DFT results

the alpha'-Sr₂SiO₄(100) surface (Sr-terminated, with O, 2 O, Si and Sr₂O₂ beneath) was studied in r²SCAN, where its perpendicular relaxation of the outermost strontium atoms away from the slab's central plane equals -0.04 Å.
the scheelite-type NaReO₄(101) surface (Na-terminated, with O beneath) was studied in r²SCAN, where its perpendicular relaxation of the outermost sodium atoms away from the slab's central plane equals -0.37 Å.
The (001) surface of NdSF (space group P4/nmm) (ending in S over Nd) was studied in r²SCAN, where its perpendicular relaxation of the outermost sulfur atoms away from the slab's central plane equals 0.08 Å.
The (010) surface of AgCuPO4 (space group Pbca) (ending in AgCuO2 over O) was studied in r²SCAN, where its perpendicular relaxation of the outermost silver atoms away from the slab's central plane equals -0.89 Å and its perpendicular relaxation of the outermost copper atoms away from the slab's central plane equals -0.67 Å.
The (101̄1) facet of SrZrN₂ (strontium zirconium nitride) (space group R3̄m, rhombohedral) (terminated by a half layer of Sr, with N beneath) was studied in r²SCAN, where its perpendicular relaxation of the outermost strontium atoms away from the slab's central plane equals 0.28 Å.
Within r²SCAN, the (001) facet of Sc₂FeSi₂ (scandium iron silicide) (space group C2/m, monoclinic) (Sc-terminated, with Si beneath) is found to have a perpendicular relaxation of the outermost scandium atoms away from the slab's central plane of -0.05 Å.
The (011) surface of Ba2Bi2O5 (space group P21/c) (ending in Bi over O) was studied in r²SCAN, where its perpendicular relaxation of the outermost bismuth atoms away from the slab's central plane equals -0.05 Å.
the Zr₃CN₂(101̄2) surface (space group P3̄m1, trigonal) (Zr₃CN₂-terminated, with Zr₃CN₂ beneath) was studied in r²SCAN, where its perpendicular relaxation of the outermost nitrogen atoms away from the slab's central plane equals -0.01 Å, its perpendicular relaxation of the outermost zirconium atoms away from the slab's central plane equals -0.11 Å and its perpendicular relaxation of the outermost carbon atoms away from the slab's central plane equals 0.04 Å.